monoclinic Mg7Si4O14(OH)2 (C2, #5) by LDA -> conventional cell volume (Z = 2) 522.0 Å³, volume per atom 9.000 Å³